Simulation summary

YbZnF4 [P21/c]
functional: DFT (r2SCAN)
total magnetic moment per formula unit: 0.00 μB

Rb₃Mn₂CoF₉ [P6₃/mmc, #194]
functional: PBE+U
net magnetic moment: 0.00 μB/formula unit

CeYCSe [R3m, #160]
functional: DFT-PBE
total spin moment: 0.58 μB/formula unit

FeCo₂AlC [P4/mmm, #123]
functional: revTPSS
remark: other calculations of this phase find no net moment
net magnetic moment: 1.39 μB per formula unit

SrHgPaBr₆ [P3̄1c, #163]
functional: r2SCAN+rVV10
magnetic moment: 1.00 μB/formula unit

Eu₂Zn₇Al [P4̄m2, #115]
functional: hybrid DFT (HSE06)
remark: another spin order may be lower
magnetic moment per formula unit: 14.51 μB

Mn6SnGeC2 [P4/mmm]
functional: DFT-PBE
remark: another spin order may be lower
total spin moment per formula unit: 6.35 μB

Mg₂PN₃ [Cmc2₁, #36]
functional: r2SCAN+rVV10
net magnetic moment: 0.00 μB per formula unit